DFT results

- Ac<sub>4</sub>Rh<sub>3</sub> (C2/m, #12): r²SCAN states at the Fermi level 0.59 per eV per atom
- La<sub>2</sub>PdZn<sub>4</sub>Ga<sub>3</sub> (P-4m2, #115): r²SCAN states at the Fermi level 0.39 per eV per atom
- Ba<sub>3</sub>In<sub>4</sub>Al<sub>2</sub> (C2/m, #12): r²SCAN states at the Fermi level 0.54 per eV per atom
- Pt<sub>5</sub>ZnAl<sub>2</sub> (Cmmm, #65): r²SCAN states at the Fermi level 0.14 per eV per atom